CdZn3S4 (P-43m)
functional: DFT-r2SCAN
NLO coefficient d_powder: 9.47 pm/V
maximum SHG coefficient d for parallel pump and harmonic polarizations: 12.9 pm/V
n: 2.338
nonlinear optical Miller delta δ_M: 0.106 pm/V

SrCa₂WN₄ (#31)
functional: DFT-r2SCAN
NLO coefficient d_powder: 4.86 pm/V
maximum SHG coefficient d for parallel pump and harmonic polarizations: 6.64 pm/V
nonlinear optical Miller delta δ_M: 0.100 pm/V

CuAlTeSe (#9)
functional: DFT-r2SCAN
NLO coefficient d_powder: 16.9 pm/V
maximum SHG coefficient d for parallel pump and harmonic polarizations: 30.3 pm/V
nonlinear optical Miller delta δ_M: 0.052 pm/V

α-Hg3S2Cl2 (I213)
functional: DFT-r2SCAN
NLO coefficient d_powder: 0.29 pm/V
maximum SHG coefficient d for parallel pump and harmonic polarizations: 0.39 pm/V
n: 2.221
nonlinear optical Miller delta δ_M: 0.005 pm/V

HgBeSe2 (I-42d)
functional: DFT-r2SCAN
NLO coefficient d_powder: 40.8 pm/V
maximum SHG coefficient d for parallel pump and harmonic polarizations: 55.8 pm/V
nonlinear optical Miller delta δ_M: 0.125 pm/V